Calculated properties

1. Rb<sub>6</sub>IrF<sub>12</sub> (R-3): DFT-r2SCAN E<sub>hull</sub> 72 meV atom⁻¹, cohesive energy 3.53 eV atom⁻¹, volumetric mass density 3.33 g/cc, SOC-corrected formation energy -2.377 eV atom⁻¹, cohesive energy with SOC 3.50 eV atom⁻¹
2. Rb<sub>2</sub>SiS<sub>3</sub> (C2/m): r2SCAN+rVV10 E<sub>hull</sub> 0.0 meV atom⁻¹, cohesive energy 3.94 eV atom⁻¹, volumetric mass density 2.82 g/cc